DFT results

formula & symmetry & theory & result \\
\hline
hexagonal ZrNbAs$_{2}$ & P$\bar{6}$m2 & MS-PBEl & volume of the conventional unit cell (8 atoms) 152.9 Å³ \\
tetragonal Ti$_{2}$Au & I4/mcm & EAM (force field) & volume of the conventional unit cell 228.0 Å³; number of atoms in the cell 12 \\
trigonal Ga$_{3}$Al$_{3}$Sb$_{5}$As & P3m1 & DFT-PBEsol & volume of the conventional unit cell 334.4 Å³; number of formula units Z 1 \\
Ga2IClBr4 & P1 & rev-vdW-DF2 & volume of the conventional unit cell 234.3 Å³; number of formula units Z 1; volume per atom 29.29 Å³ \\